InTi6Sb2 (P-62m)
functional: r2SCAN+SOC
cell volume V: 170.6 Å³
number of formula units Z: 1

NiCuV6 (Pm-3)
functional: PBEsol
cell volume V: 99.14 Å³
number of atoms in the cell: 8